Within HSE12+SOC, Ti$_3$WN$_2$ (Imma, #74) is found to have a cell volume (24 atoms) of 286.9 Å³.
Within HSE06, K$_6$NaAlGeO$_7$ (P2$_1$3, #198) is found to have a cell volume (Z = 4) of 1124 Å³.
Within MACE-MPA-0 (machine-learned potential), Ca$_2$ZrTiO$_6$ (Amm2, #38) is found to have a cell volume of 287.9 Å³ and a number of formula units Z of 2.
the cesium tantalum tungsten antimonide CsTa₁₂W₁₄Sb₄ (P4/mmm, tetragonal) was studied in r2SCAN, where its cell volume (Z = 1) equals 614.7 Å³.
Within r2SCAN+rVV10, Sr$_2$SnSe$_3$ (C2/m, #12) is found to have a cell volume (24 atoms) of 708.5 Å³.
Rb$_3$Co$_2$O$_5$ (Pm, #6) was studied in r2SCAN+U, where its cell volume equals 370.2 Å³ and its number of atoms in the cell equals 20.
Within r2SCAN, CrMn3Ir12 (P4/mmm) is found to have a cell volume (Z = 1) of 222.1 Å³ and a volume per atom of 13.88 Å³.
Within PBE, BaZnAsH (P3m1, #156) is found to have a cell volume of 83.84 Å³ and a number of atoms in the cell of 4.
Mg4CuGa (I422) was studied in PET-MAD-S 1.6 (machine-learned potential), where its cell volume equals 227.3 Å³ and its number of atoms in the cell equals 12.
Mg$_2$HgZnTe$_4$ (I$\bar{4}$2m, #121) was studied in vdW-DF2, where its cell volume equals 577.0 Å³ and its number of atoms in the cell equals 16.
Within r2SCAN, Mg$_3$ZnO$_4$ (Pm$\bar{3}$m, #221) is found to have a cell volume (8 atoms) of 75.10 Å³.
ScSbS$_3$ (R3c, #161) was studied in PET-OMat-S (machine-learned potential), where its cell volume (hexagonal axes, 30 atoms) equals 727.0 Å³.
Within PET-OMAD-S+D3(BJ) (machine-learned potential), ZnCd5Be2S4Te4 (Cm) is found to have a cell volume of 787.5 Å³ and a number of atoms in the cell of 32.
Within PBE, Ga2Al2As3P (Fmm2) is found to have a cell volume of 732.2 Å³ and a number of formula units Z of 4.
Within r2SCAN+rVV10, SrSn$_3$S$_4$ (Cm, #8) is found to have a cell volume (16 atoms) of 406.7 Å³.
Within r2SCAN, Ag$_6$BiF$_{12}$ (P$\bar{1}$, #2) is found to have a cell volume of 583.3 Å³, a number of atoms in the cell of 38 and a volume per atom of 15.35 Å³.
Within r2SCAN+rVV10, BiSc$_3$Ge$_{12}$Se$_{18}$ (R$\bar{3}$, #148) is found to have a cell volume (hexagonal axes) of 2427 Å³ and a number of formula units Z of 3.
Rb$_2$LiBiCl$_6$ (Fm$\bar{3}$m, #225) was studied in r2SCAN, where its cell volume (Z = 4) equals 1144 Å³ and its volume per atom equals 28.61 Å³.
Sb$_2$STe$_2$ (P2/m, #10) was studied in rev-vdW-DF2, where its cell volume (Z = 2) equals 299.7 Å³.
SrIr$_3$Ga$_2$ (P6/mmm, #191) was studied in PET-OMAD-S (machine-learned potential), where its cell volume equals 104.2 Å³, its number of atoms in the cell equals 6 and its volume per atom equals 17.37 Å³.
Within MACE-MPA-0 (machine-learned potential), RuCuAl4 (I422) is found to have a cell volume of 184.5 Å³ and a number of atoms in the cell of 12.
Ta$_3$Sn (Pm$\bar{3}$n, #223) was studied in PBEsol, where its cell volume equals 145.5 Å³ and its number of formula units Z equals 2.
Within r2SCAN, PbPa$_2$O$_6$ (P$\bar{3}$1m, #162) is found to have a cell volume of 154.4 Å³ and a number of atoms in the cell of 9.
HfNi2 (I4/mmm) was studied in r2SCAN, where its cell volume (6 atoms) equals 83.10 Å³ and its volume per atom equals 13.85 Å³.